{"formula": "GaCsCl3", "sg": "P-1, triclinic", "xc": "r2SCAN+rVV10", "E above hull [meV/atom]": 0.0, "E_coh [eV atom⁻¹]": 3.36, "calculated density [g/cm^3]": 3.30}
{"formula": "boron subphosphide", "sg": "R-3m, rhombohedral", "case": "Se_{P}", "xc": "r2SCAN with HSE06 band edges", "remark": "further charges may be stable", "(+/0) level relative to the valence band maximum [eV]": 2.10, "(+/0) level's depth below the conduction band minimum [eV]": 1.12}
{"formula": "C20H13ClN2O3S", "sg": "P-1, triclinic", "xc": "r2SCAN+rVV10", "average partial charge on carbon by Bader partitioning [e]": 0.11, "average partial charge on hydrogen by Bader partitioning [e]": 0.08, "average partial charge on oxygen by Bader partitioning [e]": -0.73, "average partial charge on nitrogen by Bader partitioning [e]": -0.45, "average partial charge on sulfur by Bader partitioning [e]": 0.18, "average partial charge on chlorine by Bader partitioning [e]": -0.24}
{"formula": "Mn4Y3CaSi4", "sg": "P4mm, tetragonal", "xc": "DFT-r2SCAN", "Y 4d electron count per atom (filled states)": 2.2, "centre of gravity of the occupied Y 4d states with respect to the Fermi energy [eV]": -2.08, "Mn 3d electron count per atom (filled states)": 5.6, "centre of gravity of the occupied Mn 3d states with respect to the Fermi energy [eV]": -3.21, "Si 3p electron count per atom (filled states)": 3.5, "centre of gravity of the occupied Si 3p states with respect to the Fermi energy [eV]": -2.66}
{"formula": "hexagonal Gd2O3", "sg": "P-3m1", "xc": "DFT-r2SCAN", "√⟨u²⟩ per Cartesian component for Gd at 0 K [angstrom]": 0.031, "√⟨u²⟩ per Cartesian component for O at 0 K [angstrom]": 0.058}
{"formula": "AlTc2Pa", "sg": "P4/mmm, tetragonal", "xc": "DFT-r2SCAN", "real part of the dielectric function at 633 nm": 7.9, "Im(ε) at 633 nm": 22}
{"formula": "GaZnPt2Sc4", "sg": "R-3m, rhombohedral", "xc": "DFT-r2SCAN", "Ga 4s electron count per atom (filled states)": 1.3, "centre of gravity of the occupied Ga 4s states with respect to the Fermi energy [eV]": -6.71, "Ga 4p electron count per atom (filled states)": 2.7, "centre of gravity of the occupied Ga 4p states with respect to the Fermi energy [eV]": -2.61}
{"formula": "3C-silicon carbide", "case": "Cu_{C}, in the growth limit that most favours this defect", "xc": "r2SCAN with HSE06 band edges", "remark": "further charges may be stable", "defect formation enthalpy with the Fermi energy at midgap [eV]": 5.03}